Calculated properties

With r²SCAN, we obtain for ZrY₃N₄ (No. 65) a ρ_ph(300 K) along the best-conducting direction (r2SCAN, SOC-corrected where applicable) of 16.22 μΩ·cm. Calculations on ZnCu₂ (No. 164) with r²SCAN yield a ρ_ph(300 K) along the best-conducting direction (r2SCAN, SOC-corrected where applicable) of 3.04 μΩ·cm. Calculations on Nb5Si3 (I4/mcm) with r²SCAN yield a ρ_ph(300 K) along the best-conducting direction (r2SCAN, SOC-corrected where applicable) of 24.04 μΩ·cm.